First-principles data

Formula & Symmetry & Theory & Unsigned on-site spin magnetic moment (Am, w/ SOC) [Bohr magnetons] & Spin contribution to the total magnetic moment with SOC [μB per formula unit] \\
\hline
Zr4AmLa3O14 & R-3m, No. 166 & DFT (r2SCAN) & 5.20 & 5.84 \\